First-principles data

When CuIn27As27I (space group R3, no. 146) is calculated with HSEsol, the net moment is 0.00 μB per atom. When Al4GaP4As (space group Imm2, no. 44) is calculated with GW (G0W0 from r²SCAN), the calculated band gap is 2.37 eV. We ran r²SCAN on Ag5Sn (space group C2/m, no. 12) and found that its states at Fermi level with spin-orbit coupling is 0.24 per eV per atom. We ran r²SCAN on CaHf2Ir3 (space group P4/mmm) and found that its interband ε2 (3 eV) is 9.8 and its interband ε2 (5 eV) is 13. We ran r²SCAN+rVV10 with HSE06 band edges on a chromium atom occupying a tin lattice site in Pt2SnS6 (space group C2/m, no. 12) (in the growth environment that most promotes this defect) (remark: further charges may be stable) and found that its formation energy with Fermi level in mid gap is 0.46 eV. When PrSbO4 (space group P2_1/c, no. 14) (temperature: 600 K) is calculated with r²SCAN, the cubic forces at classical thermal displacements percent of harmonic is 20, the four phonon percent of heat carrying phonons scattering is 16 and the tunnelling percent of conductivity is 28. When MnCrV4O12 (space group P1) is calculated with r²SCAN+U, the field gradient Vzz (Mn) is -3.69 ×10²¹ V/m², the field gradient's asymmetry (Mn) is 0.36, the quadrupole coupling size (Mn) is 29.4 MHz, the highest NQR line (Mn) is 8.61 MHz, the field gradient Vzz (Cr) is -3.77 ×10²¹ V/m² and the field gradient's asymmetry (Cr) is 0.38. We ran r²SCAN+rVV10 on the orthorhombic SrSn(010)/hexagonal Os(10-11) interface and found that its work of separation is 2.12 J/m², its shortest distance across is 2.75 Å and its contact potential is -3.22 eV.